NbTeSe (C2/m) was studied in vdW-DF3-opt2, where its unit cell volume (Z = 4) equals 285.2 Å³ and its volume per atom equals 23.77 Å³.
Within PBEsol, LaIr$_{2}$ (Fd$\bar{3}$m) is found to have a cell volume of 445.6 Å³ and a number of atoms in the cell of 24.
Within r2SCAN, Ti$_{2}$V (P$\bar{3}$m1) is found to have a cell volume V of 47.23 Å³, a number of atoms in the cell of 3 and a volume per atom of 15.74 Å³.
NpBrCl2 (Cc) was studied in r2SCAN+U, where its conventional cell volume equals 564.0 Å³ and its number of formula units Z equals 4.
Within PET-OMat-S (machine-learned potential), Cu$_{4}$Al (Cmmm) is found to have a conventional cell volume (Z = 2) of 138.8 Å³ and a volume per atom of 13.88 Å³.
LiGaSnSe$_{4}$ (I$\bar{4}$) was studied in r2SCAN+rVV10, where its volume of the conventional unit cell (Z = 2) equals 362.7 Å³.
Within r2SCAN, Co2N (P-4m2) is found to have a cell volume V of 29.97 Å³, a number of atoms in the cell of 3 and a volume per atom of 9.990 Å³.
Within r2SCAN+D3(BJ)-ATM, Ga$_{6}$P$_{3}$SbAs$_{2}$ (Cm) is found to have a conventional cell volume of 531.0 Å³ and a number of atoms in the cell of 24.
RuZn2 (P4/mmm) was studied in MACE-MPA-0 (machine-learned potential), where its volume of the conventional unit cell (3 atoms) equals 51.45 Å³.
NbC (P6$_{3}$/mmc) was studied in PET-OMAD-S (machine-learned potential), where its unit cell volume equals 45.67 Å³, its number of atoms in the cell equals 4 and its volume per atom equals 11.42 Å³.
GdAu$_{6}$Cd (Fm$\bar{3}$m) was studied in r2SCAN, where its cell volume equals 613.8 Å³ and its number of formula units Z equals 4.
HfNbN2 (P-6m2) was studied in PBE, where its cell volume V (Z = 1) equals 44.93 Å³.
Within PBE, YNi$_{2}$P$_{2}$ (I4/mmm) is found to have a conventional cell volume of 142.2 Å³ and a number of atoms in the cell of 10.
Ti4AuIn3 (P4/mmm) was studied in SevenNet-l3i5 (machine-learned potential), where its unit-cell volume (8 atoms) equals 150.7 Å³.
hcp Y (P6$_{3}$/mmc) was studied in PBEsol, where its cell volume (2 atoms) equals 62.42 Å³.
Within Stillinger-Weber (force field), ordered Hg$_{0.25}$Zn$_{0.75}$Te (Pmm2) is found to have a unit cell volume (8 atoms) of 237.0 Å³ and a volume per atom of 29.63 Å³.
Fe6SiC2F6 (P-31m) was studied in rev-vdW-DF2 (remark: doubtful), where its unit cell volume (15 atoms) equals 164.7 Å³.
Within r2SCAN, MgPbCdSnTe4 (P2/m) is found to have a unit cell volume of 244.3 Å³ and a number of atoms in the cell of 8.
Ti$_{2}$VO$_{5}$ (C2/c) was studied in r2SCAN+U, where its unit cell volume equals 342.4 Å³, its number of formula units Z equals 4 and its volume per atom equals 10.70 Å³.
K$_{3}$Ce$_{3}$HfSe$_{8}$ (R$\bar{3}$m) was studied in r2SCAN+rVV10, where its cell volume (hexagonal axes) equals 1434 Å³ and its number of atoms in the cell equals 45.
Within HSE06, zinc-blende AlP (F$\bar{4}$3m) is found to have a cell volume V (8 atoms) of 163.7 Å³ and a volume per atom of 20.47 Å³.
BeZnTe$_{2}$ (I$\bar{4}$2d) was studied in PBEsol, where its cell volume equals 397.5 Å³, its number of formula units Z equals 4 and its volume per atom equals 24.85 Å³.
Within MACE-MPA-0 (machine-learned potential), Li2SbNbO6 (R3) is found to have a unit cell volume (hexagonal axes, Z = 3) of 354.2 Å³.
Within PET-MAD-S 1.6 (machine-learned potential), CsSrBrCl$_{2}$ (P4mm) is found to have a unit cell volume (5 atoms) of 194.3 Å³.
Sb$_{2}$Se$_{3}$ (P$\bar{3}$m1) was studied in r2SCAN+D3(BJ), where its cell volume V (Z = 1) equals 137.5 Å³.
Na$_{3}$F$_{2}$ (R$\bar{3}$m) was studied in r2SCAN, where its unit cell volume (hexagonal axes) equals 244.0 Å³ and its number of formula units Z equals 3.
Ir$_{3}$Pt$_{5}$P$_{3}$ (I4$_{1}$md) was studied in r2SCAN, where its cell volume V equals 653.8 Å³ and its number of atoms in the cell equals 44.
SrSiP$_{2}$ (P3m1) was studied in LDA, where its volume of the conventional unit cell equals 100.9 Å³, its number of atoms in the cell equals 4 and its volume per atom equals 25.23 Å³.
ordered CdBeS$_{0.5}$Se$_{1.5}$ (P3m1) was studied in r2SCAN, where its cell volume (8 atoms) equals 175.3 Å³.
Y$_{3}$Au$_{2}$Ge$_{4}$ (C2/m) was studied in r2SCAN, where its cell volume (Z = 2) equals 383.9 Å³ and its volume per atom equals 21.33 Å³.
Within EAM (force field), Pd (Fm$\bar{3}$m) is found to have a unit cell volume (4 atoms) of 58.88 Å³.
Within r2SCAN+U, CsCr4O8 (I4/m) is found to have a volume of the conventional unit cell of 294.1 Å³ and a number of formula units Z of 2.